Calculated properties

Calculations on orthorhombic Y3InS6 (Cmc2_1, orthorhombic) with r2SCAN yield an energy above the ground-state hull of 13 meV atom⁻¹, a cohesive energy E_c of 5.23 eV per atom and a calculated density of 4.03 g/cm³. Calculations on hexagonal Hf4AlGeC2 (P-6m2, hexagonal) with r2SCAN yield a DOS at the Fermi level of 0.35 per eV per atom. Calculations on tetragonal Sr3Ag2Fe2O5S2 (I4/mmm, tetragonal) with r2SCAN yield an energy above the ground-state hull of 27 meV atom⁻¹, a cohesive energy E_c of 4.83 eV per atom and a calculated density of 5.64 g/cm³. Calculations on Pb replacing Sn (Pb_Sn) in rhombohedral Sr4SnO6 (R-3c, rhombohedral) (on 1 of 4 sublattice sites) with SevenNet-l3i5 (machine-learned potential) yield an energy of substitution of 2.5 eV.